First-principles data

SnSiO4 (Pmmm) by PET-OMat-S (machine-learned potential) -> unit cell volume 125.3 Å³, number of formula units Z 2, volume per atom 10.44 Å³
Sr2Fe3O6Te (I4/mmm) by r2SCAN meta-GGA -> volume of the conventional unit cell 944.2 Å³, number of atoms in the cell 48, volume per atom 19.67 Å³
PbCu2O2 (C2/c) by r2SCAN meta-GGA -> unit cell volume 302.2 Å³, number of formula units Z 4, volume per atom 15.11 Å³
CuWO3F2 (Cc) by r2SCAN meta-GGA -> cell volume 355.6 Å³, number of formula units Z 4, volume per atom 12.70 Å³